{"formula": "Al₂GaSb₃", "sg": "Cc", "case": "Fe_Ga defect, at the chemical potential limit most favorable to the defect", "xc": "r2SCAN+rVV10 with HSE06 band edges", "formation energy at the VBM for charge state 0 [eV]": 1.45, "formation energy at the VBM for charge state -1 [eV]": 2.01, "formation energy at the VBM for charge state -2 [eV]": 3.39, "formation energy at the VBM for charge state -3 [eV]": 5.72}
{"formula": "GaInO₄Zn", "sg": "R3m", "case": "Fe_Ga defect, at the chemical potential limit most favorable to the defect", "xc": "r2SCAN with HSE06 band edges", "formation energy at the VBM for charge state +1 [eV]": -1.27, "formation energy at the VBM for charge state 0 [eV]": 0.09, "formation energy at the VBM for charge state -1 [eV]": 3.99}
{"formula": "MgO₂Zn", "sg": "Pmc2₁", "case": "Hᵢ defect, at the chemical potential limit most favorable to the defect", "xc": "r2SCAN with HSE06 band edges", "formation energy at the VBM for charge state -1 [eV]": 6.10}
{"formula": "cubic diamond (C)", "case": "Cu_C defect, at the chemical potential limit most favorable to the defect", "xc": "r2SCAN with HSE06 band edges", "formation energy at the VBM for charge state +2 [eV]": 7.83, "formation energy at the VBM for charge state +1 [eV]": 8.11, "formation energy at the VBM for charge state 0 [eV]": 9.53, "formation energy at the VBM for charge state -1 [eV]": 12.08, "formation energy at the VBM for charge state -2 [eV]": 16.23, "formation energy at the VBM for charge state -3 [eV]": 22.25}
{"formula": "Al₂BaTe₄", "sg": "P4/nbm", "case": "Si_Al defect, Wyckoff position 2c at (0.75, 0.25, 0), growth conditions giving the defect its lowest formation energy", "xc": "r2SCAN+rVV10 with HSE06 band edges", "formation energy at the VBM for charge state +1 [eV]": -0.81}
{"formula": "K₂O₁₂P₄Sr", "sg": "I4̄", "case": "Tm_Sr defect, at the chemical potential limit most favorable to the defect", "xc": "r2SCAN with HSE06 band edges", "remark": "further charges may be stable", "formation energy at the VBM for charge state +1 [eV]": -3.78}
{"formula": "AlCu₂GaO₄", "sg": "P3̄m1", "case": "F_O defect, defect at 2d (1/3, 2/3, 0.09), optimal synthesis conditions for its formation", "xc": "r2SCAN with HSE06 band edges", "formation energy at the VBM for charge state +1 [eV]": 0.55, "formation energy at the VBM for charge state 0 [eV]": 3.34, "formation energy at the VBM for charge state -1 [eV]": 6.49}
{"formula": "gamma-O₂Te", "case": "Sn_Te defect, at the chemical potential limit most favorable to the defect", "xc": "r2SCAN with HSE06 band edges", "remark": "further charges may be stable", "formation energy at the VBM for charge state 0 [eV]": 2.56, "formation energy at the VBM for charge state -1 [eV]": 4.70, "formation energy at the VBM for charge state -2 [eV]": 6.89}